DFT results

Formula, Space group, Theory, Unit cell volume (Z = 2) [Å³]
AgMg2AlS4, Pmn21, r²SCAN, 352.6